{"compound": "SrCaAg", "space_group": "No. 12", "method": "r²SCAN", "energy above hull [meV/atom]": 13, "cohesive energy [eV/atom]": 2.45, "states at Fermi level [per eV per atom]": 0.69, "unenhanced Sommerfeld coefficient [mJ/(mol K²)]": 4.86, "density [g/cm³]": 3.67}
{"compound": "ScRu₄Sn₆", "space_group": "No. 121", "method": "r²SCAN", "energy above hull [meV/atom]": 58, "cohesive energy [eV/atom]": 4.69, "states at Fermi level [per eV per atom]": 0.65, "unenhanced Sommerfeld coefficient [mJ/(mol K²)]": 16.9, "density [g/cm³]": 8.47, "formation energy with spin-orbit coupling [eV/atom]": -0.250}
{"compound": "Sr₂AgZn₄Ga₃", "space_group": "No. 115", "method": "r²SCAN", "energy above hull [meV/atom]": 32, "cohesive energy [eV/atom]": 2.44, "states at Fermi level [per eV per atom]": 0.44, "unenhanced Sommerfeld coefficient [mJ/(mol K²)]": 10.3, "density [g/cm³]": 6.10}
{"compound": "MoMnP", "space_group": "No. 11", "method": "r²SCAN", "energy above hull [meV/atom]": 24, "cohesive energy [eV/atom]": 4.57, "states at Fermi level [per eV per atom]": 0.57, "unenhanced Sommerfeld coefficient [mJ/(mol K²)]": 4.05, "density [g/cm³]": 7.91}
{"compound": "La₇Ru₃", "space_group": "No. 62", "method": "r²SCAN", "energy above hull [meV/atom]": 3, "cohesive energy [eV/atom]": 4.94, "states at Fermi level [per eV per atom]": 0.83, "unenhanced Sommerfeld coefficient [mJ/(mol K²)]": 19.4, "density [g/cm³]": 7.11}
{"compound": "Sr₂Pt₄CuSn₃", "space_group": "No. 115", "method": "r²SCAN", "energy above hull [meV/atom]": 44, "cohesive energy [eV/atom]": 4.74, "states at Fermi level [per eV per atom]": 0.46, "unenhanced Sommerfeld coefficient [mJ/(mol K²)]": 10.9, "density [g/cm³]": 10.32, "formation energy with spin-orbit coupling [eV/atom]": -0.713}
{"compound": "RuIr₃Ga₄", "space_group": "No. 139", "method": "r²SCAN", "energy above hull [meV/atom]": 0.0, "cohesive energy [eV/atom]": 5.35, "states at Fermi level [per eV per atom]": 0.17, "unenhanced Sommerfeld coefficient [mJ/(mol K²)]": 3.28, "density [g/cm³]": 14.5, "formation energy with spin-orbit coupling [eV/atom]": -0.450}
{"compound": "UNiGa", "space_group": "No. 189", "method": "r²SCAN", "energy above hull [meV/atom]": 0.0, "cohesive energy [eV/atom]": 4.72, "states at Fermi level [per eV per atom]": 0.51, "unenhanced Sommerfeld coefficient [mJ/(mol K²)]": 3.60, "density [g/cm³]": 11.7, "formation energy with spin-orbit coupling [eV/atom]": -0.425, "lab value": "Sommerfeld coefficient 40.8 mJ/(mol K²) (single crystal, unchanged by magnetic field across metamagnetic transition), density 11.6 g/cm³ (300 K)"}